Calculated properties

compound & symmetry & system & functional & remark & result \\
\hline
rhombohedral potassium niobate & - & lead substitutional on potassium (Pb_K), 1 in 7 & r2SCAN+rVV10 & doubtful: the cell isn't fully relaxed & substitutional energy 2.33 eV \\
ordered TiGe0.25Si0.75 & P2_1/m, #11 & - & r2SCAN & - & DOS-weighted average phonon frequency ωav 274 cm⁻¹; ΘD from the first moment of the phonon DOS 526 K; largest phonon band gap 16 cm⁻¹; zero-point energy (ZPE) 51.0 meV/atom; specific heat at constant volume at 298 K 0.491 kJ/(kg K) \\
La2SeSO6Cl2 & Pm, #6 & - & PBEsol & - & transverse elastic wave velocity in the polycrystal 1.927 km/s; elastic Debye temperature θD 228.1 K \\
Ba2NiIr & R3m, #160 & - & r2SCAN+rVV10 & - & total magnetic moment per atom 0.17 μ_B/atom \\